Sr12Ca4BiAs3Te10 (R-3m)
functional: r2SCAN+rVV10
unit-cell volume (hexagonal axes): 6385 Å³
number of atoms in the cell: 180
volume per atom: 35.47 Å³

Ta2VSi2Ge (Cmmm)
functional: GGA-PBEsol
unit-cell volume (12 atoms): 178.8 Å³

Co2CaSiSb (I4mm, #107)
functional: HSE
unit-cell volume (Z = 2): 167.8 Å³
volume per atom: 16.78 Å³

HfI2 (P21/m, #11)
functional: r2SCAN+rVV10
unit-cell volume: 191.9 Å³
number of formula units Z: 2
volume per atom: 31.98 Å³